Calculated properties

B2 MgAg (Pm-3m, No. 221) by DFT (PBE) → electronic density of states near the Fermi level (within about 0.2 eV) 0.283 states/eV per atom, average vF 13.18 10⁵ m/s, polarization-averaged intraband plasma energy 8.532 eV, ⟨ρλ⟩ (orientational average) 9.042 10⁻¹⁶ Ω m²